Computed values

Formula; Space group; Theory; Result
Na3Cu2SbO6; C2/m; DFT (r2SCAN); "theoretical least direct gap slope with log volume 1.62 eV; log moment slope with log volume 0.00; hydrostatic bulk modulus 86.7 GPa"
C₁₀H₈CdCl₂N₂; Pban, No. 50; r2SCAN+rVV10; "theoretical least direct gap slope with log volume 1.36 eV; hydrostatic bulk modulus 20.3 GPa"
Cr₃Ti₃Nb₂O₁₆ (chromium titanium niobium oxide); P1, No. 1; r2SCAN+U; "theoretical least direct gap slope with log volume 5.71 eV; log moment slope with log volume 0.14; hydrostatic bulk modulus 119 GPa"
Co₃Fe(PO₄)₄; Pm, No. 6; r2SCAN+U; "theoretical least direct gap slope with log volume -1.00 eV; log moment slope with log volume 0.03; hydrostatic bulk modulus 60.2 GPa"